Computed values

formula	symmetry	case	experiment	theory	remark	result
Ru(0001) on top of TiAl-terminated Ti3AlN(111) (antiperovskite structure)	-	-	-	r2SCAN+rVV10	this method failed its lab check	work of separation 5.86 J/m²; work of adhesion (at most twice the metal's surface energy) 5.86 J/m²; contact angle 36 degrees
Ti2MoRh	Fm-3m, cubic	-	-	OFR2	-	density of states within about 0.2 eV of the Fermi level 0.910 states/eV per atom; mean Fermi velocity 3.591 10⁵ m/s
MnU2N3	Immm	-	-	r²SCAN	-	site moments (Mn) -2.29 μB; site moments (U) 1.61 μB
EuSb2O4Cl	P4/mmm, tetragonal	-	-	r²SCAN	-	quadrupole coupling size (O) 4.81 MHz; highest NQR line (O) 1.30 MHz; field gradient Vzz (Cl) 1.46 ×10²¹ V/m²; field gradient's asymmetry (Cl) 0.00; quadrupole coupling size (Cl) 2.88 MHz; highest NQR line (Cl) 1.44 MHz
HfZr/amorphous Al2O3 stack	-	-	-	r2SCAN with HSE06 band edges	a learned potential made the glass; doubtful	hole barrier 4.675 eV
CaSbO2Br	P21/m, monoclinic	-	-	r²SCAN	-	calculated least direct gap 4.09 eV; calculated band gap with spin-orbit coupling 3.54 eV
Ag2Al	P4/nmm, tetragonal	(101) surface plane, 11.1 Å thin film	-	r²SCAN	-	density of states within about 0.2 eV of the Fermi level 0.343 states/eV per atom
Ba2Mn2O5	Imma, orthorhombic	-	-	r2SCAN+U	-	magnetisation 0.70 T; spin polarisation at Fermi level 100 %
rhombohedral LaAlO3	R-3c, rhombohedral	interstitial H atom (H_i)	-	r²SCAN	-	transition level above valence band (+1/-1) 3.44 eV
MgLa3N	Pm-3m, cubic	-	-	TPSS	-	density of states within about 0.2 eV of the Fermi level 0.904 states/eV per atom
ScRu2	P63/mmc, hexagonal	neutral Ru vacancy (V_Ru), 6h site at (0.83, 0.66, 0.25), Ru-rich conditions	-	r²SCAN	-	unrelaxed formation energy 1.91 eV; change of net moment 0.0 μB
C9H5ClINO	P21/c	-	-	r2SCAN+rVV10	-	formation energy 0.04 eV per atom
MgGaAlTeSe3	P1, triclinic	-	-	HSE	-	calculated least direct gap 2.87 eV; calculated band gap with spin-orbit coupling 2.73 eV; calculated least direct gap with spin-orbit coupling 2.73 eV
Cs3Ag2AcF9	P-3m1, trigonal	-	-	r²SCAN	-	sizes of spin moments (with spin-orbit coupling, Ag) 0.31 μB; net spin moment (with spin-orbit coupling) 0.98 μB per formula unit
red bronze KMo3O9	C2/m	-	-	r2SCAN+U	-	mean Bader charge (K) 0.91 e; mean Bader charge (Mo) 2.74 e; mean Bader charge (O) -1.02 e
sulvanite (Cu3VS4)	-	-	density 3.86 g/cm³ (sulvanite)	r²SCAN	-	density 3.95 g/cm³; energy above competing phases -122 meV/atom; cohesive energy 4.24 eV/atom
Rh2Bi3	P63/mmc, hexagonal	-	-	r²SCAN	-	resistivity times mean free path along worst axis 17.2 ×10⁻¹⁶ Ω m²
Hg2C2P3N	P21	-	-	DFT-LDA	-	hole mass (harmonic mean over directions) 0.395 m_e
Rb2SeI2Cl4	I4/m, tetragonal	S on the Cl site (S_Cl)	-	r2SCAN+rVV10 with HSE06 band edges	-	transition level above valence band (0/-1) 1.20 eV; transition level below conduction band (0/-1) 0.80 eV
LiFeSe2	I41/amd	-	-	r²SCAN	-	magnetic moment 0.77 μB per atom
Pd8ZnAl2	Immm, orthorhombic	-	-	r²SCAN	-	mean interband ε2 from 800 to 2500 nm 42
Sc2W2C3	C2/m, monoclinic	-	-	r²SCAN	-	states at the Fermi level per eV per atom of its element (Sc 3d) 0.24; states at the Fermi level per eV per atom of its element (W 5d) 0.53; states at the Fermi level per eV per atom of its element (C 2p) 0.094
Sc4Zn3Al	R-3m, rhombohedral	-	-	r²SCAN	-	lattice constant a 4.729 Å; lattice constant c 23.17 Å; density 4.474 g/cm³; mean distance to the nearest neighbour 2.866 Å
Mg2(O2)F5	Cmmm	-	-	r²SCAN	-	mean Bader basin volume (Mg) 4.5 Å³; mean Bader basin volume (O) 9.8 Å³; mean Bader basin volume (F) 14.0 Å³